## CsRaPSe4 (space group P2_1/m, monoclinic)
r2SCAN+rVV10 results
formation energy from the elements: -1.23 eV/atom

## BaSr2As2 (space group P-3m1, trigonal)
r2SCAN meta-GGA results
density ρ: 4.21 g/cm^3
energy of cohesion: 3.63 eV/atom

## Sc2InN3 (space group P-3m1), -3.6% biaxial strain in the (0001) plane, other dimensions held
DFT (PBEsol) results
theoretical smallest direct gap: 1.809 eV

## Mg2Rh3Si (space group Cmmm, orthorhombic)
r2SCAN meta-GGA results
shear modulus μ: 89.4 GPa
tensile modulus: 226 GPa
negative ratio of transverse to axial strain: 0.27
density ρ: 7.74 g/cm^3
inverse volume compressibility: 161 GPa
AU: 0.04

## AgCrTiS4 (space group I212121)
r2SCAN meta-GGA results
me* (DOS): 0.54 m_0
conduction-band effective DOS at 300 K: 1e+19 per cm³
energy of the next same-spin conduction band above the lowest conduction band: 0.07 eV
mh: 0.43 m_0
valence band DOS mass: 0.54 m_0
VB effective density of states at 300 K: 9.9e+18 per cm³

## AgCuPO4 (space group P2_1/c, monoclinic), T/K = 300
r2SCAN meta-GGA results
median group velocity of heat-carrying phonons along the direction of highest thermal conductivity: 1.4 km/s
median lifetime of the phonons responsible for heat conduction along the easiest heat-flow direction: 3.7 ps

## Mg3ZnSe4 (space group I-42m)
DFT-LDA results
direction-averaged hole mass mh (harmonic mean): 0.410 m_0

## Be3SiB2 (space group Pn-3m, cubic)
r2SCAN meta-GGA results
atomic volume: 8.5 Å³/atom

## PdIn on 4H-SiC(0001)
r2SCAN with HSE06 band edges results
remark: this method failed its lab check
n-type Schottky barrier: 1.34 eV
p-type Schottky barrier: 1.80 eV

## CsCuS4 (space group P212121)
r2SCAN+rVV10 results
shear modulus μ: 12.1 GPa
tensile modulus: 30.4 GPa
negative ratio of transverse to axial strain: 0.26
density ρ: 3.53 g/cm^3
inverse volume compressibility: 19.0 GPa
AU: 1.9

## La6CoRu2Au (space group R3, rhombohedral), Mössbauer hyperfine parameters of 99Ru
r2SCAN meta-GGA results
⟨δ⟩ relative to Ru metal: 0.18 mm/s

## CaCd3O4 (space group Cmmm)
r2SCAN meta-GGA results
E_hull: 3 meV per atom
energy of cohesion: 3.84 eV/atom
density ρ: 6.95 g/cm^3

## Ir7Ge3Si (space group P-6m2, hexagonal)
r2SCAN meta-GGA results
electronic DOS in a window of about ±0.4 eV centered on the Fermi energy: 0.502 states/eV per atom

## Ca2Mg2PuN4 (space group C2/m, monoclinic)
r2SCAN meta-GGA results
magnetic moment per atom: 0.00 Bohr magnetons per atom

## LaAsO4 (space group I41/amd), (100) surface
r2SCAN meta-GGA results
γ_surf: 0.59 J m-2

## AgAuSrO2 (space group C2/c, monoclinic)
r2SCAN meta-GGA results
atomic volume: 17.7 Å³/atom

## CuFeSe4 (space group P21/c)
r2SCAN meta-GGA results
zz component of the Cu electric-field-gradient tensor in its principal axis system: 0.80 ×10²¹ V/m²
electric field gradient asymmetry η at the copper nucleus: 0.80
Cu quadrupolar coupling magnitude: 4.24 MHz
highest nuclear quadrupole resonance frequency of copper: 2.33 MHz
zz component of the Fe electric-field-gradient tensor in its principal axis system: 9.53 ×10²¹ V/m²
electric field gradient asymmetry η at the iron nucleus: 0.29

## AgMg4Zn (space group Cmmm)
MS2 results
electronic DOS in a window of about ±0.4 eV centered on the Fermi energy: 0.330 states/eV per atom

## La3BeAlS7 (space group P6_3, hexagonal), nickel-for-aluminum substitution (Ni_Al), growth conditions giving the lowest defect formation energy
r2SCAN with HSE06 band edges results
formation energy in the +1 charge state with the Fermi level at the valence band maximum: 0.01 eV
formation energy in the 0 charge state with the Fermi level at the valence band maximum: 0.38 eV
formation energy in the -1 charge state with the Fermi level at the valence band maximum: 0.86 eV
formation energy in the -2 charge state with the Fermi level at the valence band maximum: 3.12 eV
formation energy in the -3 charge state with the Fermi level at the valence band maximum: 5.14 eV

## L10 TiIr
r2SCAN meta-GGA results
formation energy from the elements: -0.93 eV/atom

## MgPd4Sn5 (space group C2/m, monoclinic)
r2SCAN meta-GGA results
width of the energy range where the principal components of Re ε differ in sign: 0.00 eV
average interband contribution to Im(ε) in the 800–2500 nm range: 46

## ScMnNiGe2 (space group I-4m2, tetragonal)
r2SCAN meta-GGA results
occupation n_4s per Ge atom: 1.4
centre of gravity of the occupied Ge 4s states with respect to the Fermi energy: -9.68 eV
occupation n_4p per Ge atom: 3.3
centre of gravity of the occupied Ge 4p states with respect to the Fermi energy: -3.76 eV

## Y6As3TeS2 (space group C2/m, monoclinic), neutral arsenic vacancy (V_As) (site 2 of 2), 36-atom simulation cell
r2SCAN+SOC results
electronic DOS in a window of about ±0.4 eV centered on the Fermi energy: 0.364 states/eV per atom

## Hg7Se5Te2 (space group R3m, rhombohedral), +1.5% isotropic strain within the (0001) plane
PET-OMAD-S+D3(BJ) (machine-learned potential) results
strain energy per atom: 3.126 meV per atom
average in-plane stress (tensile positive): 1.139 GPa